rutile SnO₂, at 6 gigapascals; DFT-PBEsol; change in volume: -2.931 %